r2SCAN with spin–orbit coupling predicts that CB electrons in AlInCa2S5 (Cmc2_1) has a maximum power factor divided by relaxation time at room temperature of 11 ×10¹⁰ W/(m K² s), a maximum power factor divided by relaxation time at 600 K of 24 ×10¹⁰ W/(m K² s) and a maximum power factor divided by relaxation time at 900 K of 37 ×10¹⁰ W/(m K² s).
r2SCAN with spin–orbit coupling gives p-type conduction in Ag2AsPSe4 (P1) a maximum power factor divided by relaxation time at room temperature of 22 ×10¹⁰ W/(m K² s), a maximum power factor divided by relaxation time at 600 K of 45 ×10¹⁰ W/(m K² s) and a maximum power factor divided by relaxation time at 900 K of 58 ×10¹⁰ W/(m K² s).
r2SCAN with spin–orbit coupling predicts that p-type conduction in AlMg2CuSe4 (I-42m) has a maximum power factor divided by relaxation time at room temperature of 15 ×10¹⁰ W/(m K² s), a maximum power factor divided by relaxation time at 600 K of 26 ×10¹⁰ W/(m K² s) and a maximum power factor divided by relaxation time at 900 K of 29 ×10¹⁰ W/(m K² s).
r2SCAN with spin–orbit coupling predicts that CB electrons in kesterite ZnAg2GeS4 (I-4) has a maximum power factor divided by relaxation time at room temperature of 1.7 ×10¹⁰ W/(m K² s), a maximum power factor divided by relaxation time at 600 K of 4.6 ×10¹⁰ W/(m K² s) and a maximum power factor divided by relaxation time at 900 K of 10 ×10¹⁰ W/(m K² s).
r2SCAN with spin–orbit coupling gives holes in Cs2KYF6 (Fm-3m) (remark: The holes are so heavy that they may hop rather than move in bands, which the calculation assumes) a maximum power factor divided by relaxation time at room temperature of 13 ×10¹⁰ W/(m K² s), a maximum power factor divided by relaxation time at 600 K of 13 ×10¹⁰ W/(m K² s) and a maximum power factor divided by relaxation time at 900 K of 11 ×10¹⁰ W/(m K² s).
HSE06 with spin–orbit coupling predicts that p-type conduction in BiSiSe3 (R-3) has a maximum power factor divided by relaxation time at room temperature of 3.2 ×10¹⁰ W/(m K² s), a maximum power factor divided by relaxation time at 600 K of 11 ×10¹⁰ W/(m K² s) and a maximum power factor divided by relaxation time at 900 K of 22 ×10¹⁰ W/(m K² s).
r2SCAN with spin–orbit coupling gives p-type conduction in tetragonal thallium indium telluride (remark: The undoped crystal's own electrons and holes change the coefficient by 10 μV/K or more up to 10¹⁸ per cm³ at 600 K and up to 10¹⁹ at 900 K, and the second set's often at heavier doping and lower temperature too. Those values hang on the gap, and on giving electrons and holes the same relaxation time. r2SCAN usually makes a gap too narrow. HSE06 gives these bands a gap of 0.84 eV) a peak τ-scaled power factor σS²/τ at room temperature under the constraint abs(S) ≥ 100 μV K⁻¹ of 3.3 ×10¹⁰ W/(m K² s), a peak τ-scaled power factor σS²/τ at 600 K under the constraint abs(S) ≥ 100 μV K⁻¹ of 8.4 ×10¹⁰ W/(m K² s) and a peak τ-scaled power factor σS²/τ at 900 K under the constraint abs(S) ≥ 100 μV K⁻¹ of 17 ×10¹⁰ W/(m K² s).
HSE06 with spin–orbit coupling predicts that CB electrons in MgCaSrSbP (Cmc2_1) has a maximum power factor divided by relaxation time at room temperature of 4.0 ×10¹⁰ W/(m K² s), a maximum power factor divided by relaxation time at 600 K of 12 ×10¹⁰ W/(m K² s) and a maximum power factor divided by relaxation time at 900 K of 24 ×10¹⁰ W/(m K² s).
HSE06 with spin–orbit coupling gives CB electrons in Ga5P3Se3 (Pmm2) a maximum power factor divided by relaxation time at room temperature of 13 ×10¹⁰ W/(m K² s), a maximum power factor divided by relaxation time at 600 K of 43 ×10¹⁰ W/(m K² s) and a maximum power factor divided by relaxation time at 900 K of 78 ×10¹⁰ W/(m K² s).
HSE06 with spin–orbit coupling predicts that p-type conduction in AuCdRbS2 (Pcca) has a maximum power factor divided by relaxation time at room temperature of 4.5 ×10¹⁰ W/(m K² s), a maximum power factor divided by relaxation time at 600 K of 12 ×10¹⁰ W/(m K² s) and a maximum power factor divided by relaxation time at 900 K of 21 ×10¹⁰ W/(m K² s).
r2SCAN with spin–orbit coupling gives holes in Sr2GaSbO6 (Fm-3m) a maximum power factor divided by relaxation time at room temperature of 31 ×10¹⁰ W/(m K² s), a maximum power factor divided by relaxation time at 600 K of 62 ×10¹⁰ W/(m K² s) and a maximum power factor divided by relaxation time at 900 K of 79 ×10¹⁰ W/(m K² s).
HSE06 with spin–orbit coupling gives p-type conduction in Al7GaN8 (Cm) a maximum power factor divided by relaxation time at room temperature of 8.5 ×10¹⁰ W/(m K² s), a maximum power factor divided by relaxation time at 600 K of 31 ×10¹⁰ W/(m K² s) and a maximum power factor divided by relaxation time at 900 K of 53 ×10¹⁰ W/(m K² s).
HSE06 with spin–orbit coupling predicts that p-type conduction in langasite-type barium niobium gallium silicate has a maximum power factor divided by relaxation time at room temperature of 7.4 ×10¹⁰ W/(m K² s), a maximum power factor divided by relaxation time at 600 K of 7.8 ×10¹⁰ W/(m K² s) and a maximum power factor divided by relaxation time at 900 K of 7.8 ×10¹⁰ W/(m K² s).
r2SCAN with spin–orbit coupling gives p-type conduction in Cd2Hg2MgTe5 (I-4m2) (remark: The undoped crystal's own electrons and holes change the coefficient by 10 μV/K or more up to 10¹⁸ per cm³ at 600 K and up to 10¹⁹ at 900 K, and the second set's often at heavier doping and lower temperature too. Those values, of which some even have their sign reversed, hang on the gap, and on giving electrons and holes the same relaxation time. r2SCAN usually makes a gap too narrow. HSE06 gives these bands a gap of 0.77 eV) a maximum power factor divided by relaxation time at room temperature of 4.7 ×10¹⁰ W/(m K² s), a maximum power factor divided by relaxation time at 600 K of 12 ×10¹⁰ W/(m K² s) and a maximum power factor divided by relaxation time at 900 K of 20 ×10¹⁰ W/(m K² s).
r2SCAN with spin–orbit coupling predicts that p-type conduction in Bi2Mg6PN (Fm-3m) (remark: The undoped crystal's own electrons and holes change the coefficient by 10 μV/K or more up to 10¹⁸ per cm³ at 600 K and up to 10¹⁹ at 900 K, and the second set's often at heavier doping and lower temperature too. Those values hang on the gap, and on giving electrons and holes the same relaxation time. r2SCAN usually makes a gap too narrow. HSE06 gives these bands a gap of 0.61 eV) has a maximum power factor divided by relaxation time at room temperature of 6.8 ×10¹⁰ W/(m K² s), a maximum power factor divided by relaxation time at 600 K of 23 ×10¹⁰ W/(m K² s) and a maximum power factor divided by relaxation time at 900 K of 39 ×10¹⁰ W/(m K² s).
r2SCAN with spin–orbit coupling gives electrons in Sr4PtTi3O12 (P4/m) a maximum power factor divided by relaxation time at room temperature of 7.5 ×10¹⁰ W/(m K² s), a maximum power factor divided by relaxation time at 600 K of 24 ×10¹⁰ W/(m K² s) and a maximum power factor divided by relaxation time at 900 K of 44 ×10¹⁰ W/(m K² s).
HSE06 with spin–orbit coupling predicts that p-type conduction in Zn5SeS4 (I-4m2) has a maximum power factor divided by relaxation time at room temperature of 9.3 ×10¹⁰ W/(m K² s), a maximum power factor divided by relaxation time at 600 K of 30 ×10¹⁰ W/(m K² s) and a maximum power factor divided by relaxation time at 900 K of 52 ×10¹⁰ W/(m K² s).
r2SCAN with spin–orbit coupling gives CB electrons in InYBa2Te5 (Cmc2_1) (remark: The undoped crystal's own electrons and holes change the coefficient by 10 μV/K or more up to 10¹⁸ per cm³ at 900 K, and the second set's often at heavier doping and lower temperature too. Those values hang on the gap, and on giving electrons and holes the same relaxation time. r2SCAN usually makes a gap too narrow. HSE06 gives these bands a gap of 1.14 eV) a maximum power factor divided by relaxation time at room temperature of 3.7 ×10¹⁰ W/(m K² s), a maximum power factor divided by relaxation time at 600 K of 9.7 ×10¹⁰ W/(m K² s) and a maximum power factor divided by relaxation time at 900 K of 16 ×10¹⁰ W/(m K² s).
r2SCAN with spin–orbit coupling gives p-type conduction in calcium magnesium disilicate (CaMgSi2O6) (C2/c) (remark: The holes are so heavy that they may hop rather than move in bands, which the calculation assumes) a maximum power factor divided by relaxation time at room temperature of 12 ×10¹⁰ W/(m K² s), a maximum power factor divided by relaxation time at 600 K of 14 ×10¹⁰ W/(m K² s) and a maximum power factor divided by relaxation time at 900 K of 14 ×10¹⁰ W/(m K² s).
HSE06 with spin–orbit coupling gives p-type conduction in Mo2BaK2O8 (R-3m) (remark: The holes are so heavy that they may hop rather than move in bands, which the calculation assumes) a maximum power factor divided by relaxation time at room temperature of 8.8 ×10¹⁰ W/(m K² s), a maximum power factor divided by relaxation time at 600 K of 14 ×10¹⁰ W/(m K² s) and a maximum power factor divided by relaxation time at 900 K of 14 ×10¹⁰ W/(m K² s).
HSE06 hybrid DFT predicts that p-type conduction in holmium oxysulfide (Ho2O2S) (P-3m1) has a maximum power factor divided by relaxation time at room temperature of 17 ×10¹⁰ W/(m K² s), a maximum power factor divided by relaxation time at 600 K of 34 ×10¹⁰ W/(m K² s) and a maximum power factor divided by relaxation time at 900 K of 48 ×10¹⁰ W/(m K² s).
r2SCAN with spin–orbit coupling predicts that p-type conduction in PdK2P2 (Cmcm) (remark: The undoped crystal's own electrons and holes change the coefficient by 10 μV/K or more up to 10¹⁸ per cm³ at 900 K, and the second set's often at heavier doping and lower temperature too. Those values hang on the gap, and on giving electrons and holes the same relaxation time. r2SCAN usually makes a gap too narrow. HSE06 gives these bands a gap of 1.77 eV) has a maximum power factor divided by relaxation time at room temperature of 28 ×10¹⁰ W/(m K² s), a maximum power factor divided by relaxation time at 600 K of 41 ×10¹⁰ W/(m K² s) and a maximum power factor divided by relaxation time at 900 K of 50 ×10¹⁰ W/(m K² s).
HSE06 with spin–orbit coupling gives holes in SrYCuTe3 (Cmcm) a peak τ-scaled power factor σS²/τ at room temperature under the constraint abs(S) ≥ 100 μV K⁻¹ of 3.3 ×10¹⁰ W/(m K² s).
HSE06 with spin–orbit coupling gives CB electrons in Au2PtF6 (P2_1/c) a maximum power factor divided by relaxation time at room temperature of 13 ×10¹⁰ W/(m K² s), a maximum power factor divided by relaxation time at 600 K of 28 ×10¹⁰ W/(m K² s) and a maximum power factor divided by relaxation time at 900 K of 38 ×10¹⁰ W/(m K² s).
r2SCAN with spin–orbit coupling predicts that CB electrons in GaBa2LiS4 (P2_1/m) has a maximum power factor divided by relaxation time at room temperature of 3.1 ×10¹⁰ W/(m K² s), a maximum power factor divided by relaxation time at 600 K of 8.8 ×10¹⁰ W/(m K² s) and a maximum power factor divided by relaxation time at 900 K of 18 ×10¹⁰ W/(m K² s).
HSE06 with spin–orbit coupling gives p-type conduction in SnLaSbO6 (P312) a maximum power factor divided by relaxation time at room temperature of 24 ×10¹⁰ W/(m K² s), a maximum power factor divided by relaxation time at 600 K of 30 ×10¹⁰ W/(m K² s) and a maximum power factor divided by relaxation time at 900 K of 30 ×10¹⁰ W/(m K² s).
HSE06 with spin–orbit coupling predicts that holes in Mg2Te3O8 (C2/c) has a maximum power factor divided by relaxation time at room temperature of 17 ×10¹⁰ W/(m K² s), a maximum power factor divided by relaxation time at 600 K of 25 ×10¹⁰ W/(m K² s) and a maximum power factor divided by relaxation time at 900 K of 28 ×10¹⁰ W/(m K² s).
HSE06 with spin–orbit coupling predicts that holes in Ag2In2TeS3 (C2) has a peak τ-scaled power factor σS²/τ at room temperature under the constraint abs(S) ≥ 100 μV K⁻¹ of 8.0 ×10¹⁰ W/(m K² s).
r2SCAN with spin–orbit coupling gives CB electrons in Cu2CaO2 (I4_1/amd) a maximum power factor divided by relaxation time at room temperature of 4.7 ×10¹⁰ W/(m K² s), a maximum power factor divided by relaxation time at 600 K of 18 ×10¹⁰ W/(m K² s) and a maximum power factor divided by relaxation time at 900 K of 38 ×10¹⁰ W/(m K² s).
HSE06 with spin–orbit coupling predicts that p-type conduction in Sr3Si2P4 (C2/c) has a maximum power factor divided by relaxation time at room temperature of 9.2 ×10¹⁰ W/(m K² s), a maximum power factor divided by relaxation time at 600 K of 17 ×10¹⁰ W/(m K² s) and a maximum power factor divided by relaxation time at 900 K of 23 ×10¹⁰ W/(m K² s).
r2SCAN with spin–orbit coupling gives p-type conduction in layered perovskite strontium pyroniobate (Cmc2_1) a maximum power factor divided by relaxation time at room temperature of 11 ×10¹⁰ W/(m K² s), a maximum power factor divided by relaxation time at 600 K of 20 ×10¹⁰ W/(m K² s) and a maximum power factor divided by relaxation time at 900 K of 28 ×10¹⁰ W/(m K² s).
HSE06 with spin–orbit coupling predicts that CB electrons in KAs4O6Br (P6/mmm) has a peak τ-scaled power factor σS²/τ at room temperature under the constraint abs(S) ≥ 100 μV K⁻¹ of 18 ×10¹⁰ W/(m K² s).